Calculations on monoclinic N₄RbTcTh (#11) with r²SCAN yield a hole mass (at 4° from a) of 3.4 m_e, a hole mass (along b) of 4.7 m_e and a hole mass (at 4° from the normal to the ab plane) of 27 m_e.
Calculations on trigonal Rb₂S₃TeY₂ (#156) with r2SCAN+rVV10 yield a hole mass (in the ab plane) of 0.48 m_e.
With r2SCAN+U, we obtain for rhombohedral AlBi₂NiO₆ (#146) a hole mass (in the ab plane) of 7.5 m_e and a hole mass (along c) of 1.8 m_e.
Calculations on CsBe2InF8 (C2/m) with r²SCAN yield a hole mass (at 3° from [10−1]) of 10 m_e, a hole mass (along [101]) of 29 m_e and a hole mass (along b) of 37 m_e.
With r2SCAN+rVV10, we obtain for monoclinic BSe₃Tl₃ (#11) a hole mass (at 18° from c) of 0.32 m_e, a hole mass (along b) of 0.48 m_e and a hole mass (at 18° from the normal to the bc plane) of 1.8 m_e.
Calculations on monoclinic I₃SbZn₃ (#6) with r2SCAN+rVV10 yield a hole mass (along b) of 0.12 m_e, a hole mass (at 15° from [101]) of 1.8 m_e and a hole mass (at 12° from [10−1]) of 1.9 m_e.
Calculations on Fe4Nb2O9 (Cc) with r2SCAN+U yield a hole mass (at 5° from a) of 14 m_e, a hole mass (along b) of 19 m_e and a hole mass (at 5° from the normal to the ab plane) of 41 m_e.
Calculations on orthorhombic EuMo₂O₈Tl (#60) with r²SCAN yield a hole mass (along a) of 2.6 m_e and a hole mass (along c) of 4.5 m_e.
With r2SCAN+rVV10, we obtain for monoclinic GeSe₆Si₂ (#15) a hole mass (at 9° from the normal to the bc plane) of 0.67 m_e, a hole mass (along b) of 0.94 m_e and a hole mass (at 9° from c) of 3.9 m_e.
Calculations on MnInIBr2 (P21/m) with r2SCAN+U+rVV10 yield a hole mass (along b) of 0.94 m_e, a hole mass (at 4° from a) of 1.1 m_e and a hole mass (at 4° from the normal to the ab plane) of 8.3 m_e.
With r2SCAN+U, we obtain for monoclinic Co₂Na₇O₆ (#9) a hole mass (along b) of 34 m_e.
With r²SCAN, we obtain for monoclinic Bi₂O₁₀Se₃ (#15) a hole mass (at 24° from a) of 6.2 m_e, a hole mass (along b) of 12 m_e and a hole mass (at 24° from the normal to the ab plane) of 13 m_e.
Calculations on orthorhombic CdCl₃Rb (#62) with r2SCAN+rVV10 yield a hole mass (along a) of 3.0 m_e, a hole mass (along b) of 3.6 m_e and a hole mass (along c) of 9.2 m_e.
With r2SCAN+rVV10, we obtain for BaPb2S3 (Immm) a hole mass (along b) of 0.25 m_e, a hole mass (along c) of 0.53 m_e and a hole mass (along a) of 0.61 m_e.
With r²SCAN, we obtain for triclinic Ag₅F₁₂Pd₂ (#2) a hole mass (at 8° from the normal to the bc plane) of 4.0 m_e and a hole mass (at 8° from b) of 13 m_e.
With r²SCAN, we obtain for BaPt2S3 (P41212) a hole mass (in the ab plane) of 1.2 m_e and a hole mass (along c) of 1.7 m_e.
With r²SCAN, we obtain for tetragonal GdO₈SmV₂ (#119) a hole mass (in the ab plane) of 3.8 m_e and a hole mass (along c) of 7.7 m_e.
Calculations on rhombohedral NaO₁₂V₃Zr₂ (#167) with r²SCAN yield a hole mass (in the ab plane) of 1.9 m_e and a hole mass (along c) of 6.4 m_e.
Calculations on hexagonal BBaBe₂F₃O₃ (#173) with r²SCAN yield a hole mass (in the ab plane) of 3.4 m_e.
Calculations on monoclinic CaCl₆CsMn (#5) with r2SCAN+U+rVV10 yield a hole mass (at 6° from [10−1]) of 12 m_e, a hole mass (along b) of 24 m_e and a hole mass (at 12° from [101]) of 32 m_e.
With r²SCAN, we obtain for orthorhombic CuHfS₄Sc (#74) a hole mass (along a) of 0.44 m_e, a hole mass (along c) of 0.67 m_e and a hole mass (along b) of 1.1 m_e.
Calculations on monoclinic C₁₈H₁₆N₂S₄ (#14) with r2SCAN+rVV10 yield a hole mass (along b) of 2.4 m_e and a hole mass (at 5° from [10−1]) of 18 m_e.
Calculations on monoclinic MgNb₂O₆ (#12) with r²SCAN yield a hole mass (at 21° from the normal to the ab plane) of 1.6 m_e, a hole mass (along b) of 3.3 m_e and a hole mass (at 4° from [10−1]) of 6.6 m_e.
Calculations on monoclinic Br₃GeK (#11) with r2SCAN+rVV10 yield a hole mass (at 2° from a) of 1.6 m_e, a hole mass (along b) of 2.4 m_e and a hole mass (at 2° from the normal to the ab plane) of 17 m_e.
Calculations on monoclinic C₇H₄N₂O₂Se (#4) with r2SCAN+rVV10 yield a hole mass (along a) of 2.6 m_e, a hole mass (normal to the ab plane) of 11 m_e and a hole mass (along b) of 14 m_e.
With r2SCAN+rVV10, we obtain for monoclinic C₃H₆N₄O₃ (#15) a hole mass (along b) of 6.9 m_e and a hole mass (at 2° from a) of 12 m_e.
Calculations on tetragonal I₄RbSnTl (#107) with r2SCAN+rVV10 yield a hole mass (in the ab plane) of 0.078 m_e.
Calculations on CaTiWO6 (P-31c) with r²SCAN yield a hole mass (in the ab plane) of 3.9 m_e and a hole mass (along c) of 2.5 m_e.
Calculations on Ba2Zn2As2O (P63/mmc) with r²SCAN yield a hole mass (in the ab plane) of 0.37 m_e and a hole mass (along c) of 1.1 m_e.
Calculations on Na2NpSbTe4 (P2/m) with r2SCAN+rVV10 yield a hole mass (along [101]) of 0.65 m_e and a hole mass (along b) of 2.4 m_e.
Calculations on monoclinic IO₅Sr₂ (#5) with r²SCAN yield a hole mass (along b) of 6.3 m_e and a hole mass (at 3° from c) of 15 m_e.
With r2SCAN+U, we obtain for monoclinic O₆TaTi₂ (#12) a hole mass (along b) of 2.0 m_e, a hole mass (at 11° from [10−1]) of 8.8 m_e and a hole mass (at 18° from [101]) of 18 m_e.